DFT results

1. Cr (Im-3m): AM05 (remark: doubtful) DOS near EF (about ±0.4 eV) 0.742 states/eV per atom
2. PdNiSi2 (P2_1/m), biaxially strained by +1.5% in the (001) plane: r2SCAN DOS near EF (about ±0.4 eV) 0.271 states/eV per atom
3. α-MoSi2 (I4/mmm): PBE DOS near EF (about ±0.4 eV) 0.130 states/eV per atom
4. Cu5AuSn2 (Amm2): r2SCAN DOS near EF (about ±0.4 eV) 0.256 states/eV per atom
5. face-centered cubic Pt: PBE (remark: doubtful: the average over energy may be far from the value at the Fermi level itself, and can even change the other way) DOS near EF (about ±0.4 eV) 1.525 states/eV per atom
6. Ta2NbC3 (C2/m): PBE DOS near EF (about ±0.4 eV) 0.333 states/eV per atom
7. LiMg2Pt (Fm-3m), neutral magnesium vacancy, supercell of 32 atoms: r2SCAN+rVV10 DOS near EF (about ±0.4 eV) 0.333 states/eV per atom
8. YZrB4 (Pmmm): PBEsol DOS near EF (about ±0.4 eV) 0.216 states/eV per atom, Hill shear modulus 200.9 GPa, Young's modulus E in the Hill approximation 456.2 GPa, max. Γ phonon freq. (computed cell) 779.8 cm⁻¹, YB2–ZrB2 mixing energy (P6/mmm endmembers as reference) 15.01 meV atom⁻¹, Voigt-Reuss-Hill Poisson ratio ν_VRH 0.135
9. SrPb3 (Pm-3m): r2SCAN (remark: doubtful) DOS near EF (about ±0.4 eV) 0.465 states/eV per atom
10. Si3C (R-3m), neutral Si vacancy (next to 4 Si), 32-atom cell: r2SCAN DOS near EF (about ±0.4 eV) 0.136 states/eV per atom
11. TaMo (P4/nmm), 4/4 superlattice: PBEsol DOS near EF (about ±0.4 eV) 0.694 states/eV per atom
12. MnTe (Cmcm): PBEsol DOS near EF (about ±0.4 eV) 0.641 states/eV per atom, highest spin magnetic moment among all atomic sites 3.656 μ_B [experiment: MnTe (NiAs type, P63/mmc): ordered moment 5 μB (for Mn)]
13. Ta3SnS6 (P6_3/mcm), neutral tantalum on the tin site, supercell of 40 atoms: LDA DOS near EF (about ±0.4 eV) 0.287 states/eV per atom
14. Lu2ZrB6 (R-3m): TPSS DOS near EF (about ±0.4 eV) 0.244 states/eV per atom
15. hexagonal diamond Sn (P63/mmc), P substituting for Sn, 1 in 36: PBEsol DOS near EF (about ±0.4 eV) 0.221 states/eV per atom
16. LaIrGe3 (I4mm), Sb substituting for Ge (5-fold site), 1 in 15: PBE DOS near EF (about ±0.4 eV) 0.340 states/eV per atom